{"formula": "rhombohedral Li4MnTi3S8", "sg": "R-3m", "xc": "r²SCAN", "magnetic moment per formula unit [μB]": 0.00}
{"formula": "triclinic Rh4MnNiSe12", "sg": "P-1", "xc": "r²SCAN", "remark": "another spin order may be lower", "magnetic moment per formula unit [μB]": 1.87}
{"formula": "tetragonal Ti5MnCo4", "sg": "P4/mmm", "xc": "r²SCAN", "magnetic moment per formula unit [μB]": 2.89}
{"formula": "orthorhombic Zr3AlN", "sg": "Cmcm", "xc": "r²SCAN", "magnetic moment per formula unit [μB]": 0.00}
{"formula": "tetragonal Sc4TiN5", "sg": "I4/mmm", "xc": "r²SCAN", "magnetic moment per formula unit [μB]": 0.00}
{"formula": "NpP", "sg": "Fm-3m", "xc": "r²SCAN", "magnetic moment per formula unit [μB]": 3.79}
{"formula": "orthorhombic Ba3Al2N4", "sg": "Pnna", "xc": "r2SCAN+rVV10", "magnetic moment per formula unit [μB]": 0.00}
{"formula": "tetragonal YCoPdGe2", "sg": "I-4m2", "xc": "r²SCAN", "magnetic moment per formula unit [μB]": 0.00}
{"formula": "trigonal Nb3CrAl2Ge2", "sg": "P3m1", "xc": "DFT-LDA", "remark": "not the ground state", "magnetic moment per formula unit [μB]": 0.84}
{"formula": "hexagonal Fe3Sn2Pb", "sg": "P-6m2", "xc": "DFT-LDA", "remark": "another spin order may be lower", "magnetic moment per formula unit [μB]": 6.52}
{"formula": "tetragonal TiFe3Co4", "sg": "P4/mmm", "xc": "r²SCAN", "magnetic moment per formula unit [μB]": 15.22}
{"formula": "AuSnBO4", "sg": "P1", "xc": "r2SCAN+rVV10", "remark": "the magnetic order is undecided", "magnetic moment per formula unit [μB]": 0.1}
{"formula": "tetragonal YUO4", "sg": "P4/mmm", "xc": "GGA-PBEsol", "magnetic moment per formula unit [μB]": 1.00}
{"formula": "tetragonal Ba7Hf4O13", "sg": "I4/mmm", "xc": "r²SCAN", "magnetic moment per formula unit [μB]": 0.00}
{"formula": "ZrPtSn", "sg": "P-62m", "xc": "r²SCAN", "magnetic moment per formula unit [μB]": 0.00}
{"formula": "orthorhombic Ti2Ni3Bi3", "sg": "Cmcm", "xc": "r2SCAN+rVV10", "magnetic moment per formula unit [μB]": 0.60}
{"formula": "cubic Ni2MnAl", "sg": "Fm-3m", "xc": "r²SCAN", "magnetic moment per formula unit [μB]": 4.79}
{"formula": "LuFe4Ge2", "sg": "Pnnm", "xc": "r²SCAN", "magnetic moment per formula unit [μB]": 9.61}
{"formula": "orthorhombic NiPt3Co4", "sg": "C222", "xc": "r²SCAN", "remark": "another spin order may be lower", "magnetic moment per formula unit [μB]": 9.83}
{"formula": "LaRhGe", "sg": "Pnma", "xc": "GGA-PBEsol", "magnetic moment per formula unit [μB]": 0.00}
{"formula": "trigonal Ni5Al4Ge2", "sg": "P-3m1", "xc": "r²SCAN", "magnetic moment per formula unit [μB]": 0.00}
{"formula": "orthorhombic Ta3SiC", "sg": "Pnma", "xc": "r²SCAN", "magnetic moment per formula unit [μB]": 0.00}
{"formula": "rhombohedral TaTeSe", "sg": "R3m", "xc": "optB86b-vdW", "magnetic moment per formula unit [μB]": 0.00}
{"formula": "tetragonal PrBi7", "sg": "P4/nmm", "xc": "r²SCAN", "remark": "4f moments left out", "magnetic moment per formula unit [μB]": 0.00}